| Crystal | Symmetry | Case | Method | Result |
|---|---|---|---|---|
| Co2LaB2 | I4/mmm | - | BEEF-vdW | wavenumber of the lowest-lying optical phonon at the Brillouin zone centre (negative if imaginary) 126.7 cm⁻¹ |
| CdCr2PaO8 | I-4m2 | - | r²SCAN+U | 4d-projected electron count per Cd site in the occupied bands 9.9; occupied Cd 4d band center relative to the valence band maximum -7.93 eV; 3d-projected electron count per Cr site in the occupied bands 3.9; occupied Cr 3d band center relative to the valence band maximum -4.59 eV; 6d-projected electron count per Pa site in the occupied bands 1.6; occupied Pa 6d band center relative to the valence band maximum -5.20 eV |
| SnSeS | P63mc | at 300 K | r²SCAN+rVV10 | median group velocity of heat-carrying phonons along the direction of lowest thermal conductivity 1.4 km s⁻¹; τ_median of heat carriers along the axis of smallest κ 51 ps |
| Np2RbCs3Te6 | C2/m | - | r²SCAN+rVV10 shifted to the HSE06 gap | refractive index (589 nm, nearly ⊥ ab plane) 2.42; refractive index at 589 nm for light polarized at 10° to a 2.63; refractive index at 589 nm in a direction 6° from the b axis 2.80 |
| Rb2PbZnCl6 | R-3 | - | r²SCAN+rVV10 shifted to the HSE06 gap | n_o(589 nm) 1.91; refractive index for 589 nm light polarised parallel to the c-axis 1.88 |
| InZnPtLa2 | P2_1/m | - | DFT (r2SCAN) | colour parameter L* 79; a* (CIELAB colour) -3; b* (CIELAB color) 7; C* value in CIELAB color space 7 |
| In5Rh | I4/mcm | - | DFT (r2SCAN) | real permittivity ε′ at 633 nm -3.4; imaginary part of the relative permittivity at 633 nm 37 |
| Ga6Zr10N | P-31m | - | DFT (r2SCAN) | plasma frequency along the a axis 1.9 eV; c-axis plasma frequency 3.3 eV |
| Nb4Zr2C3As3 | C2/c | - | DFT (r2SCAN) | density of states at the Fermi energy 0.25 per eV per atom |
| RuPtSrO6 | P312 | - | DFT (r2SCAN) | interband ε_2 at 3 eV 2.4; interband ε_2 at 5 eV 4.3 |
| Sn2AlZr5 | I4/mcm | (110) face, 2 Zr termination above Sn | DFT (r2SCAN) | E_vac − E_F 3.59 eV |
| ZnNi9Mn2 | P4/mmm | - | DFT (r2SCAN) | ΔE_f -0.17 eV/atom |